{"formula": "cotunnite-type barium fluoride", "xc": "r2SCAN", "stabilisation energy of the self-trapped hole relative to the delocalised hole [eV]": 1.56, "STH level depth [eV]": 4.35}